Simulation summary

## BaBi2Te4 (R-3m)
DFT (LDA) results
elastic constant C13: 33.57 GPa
elastic constant C33: 59.44 GPa
elastic constant C44: 38.44 GPa
Poisson's ratio (Hill average): 0.273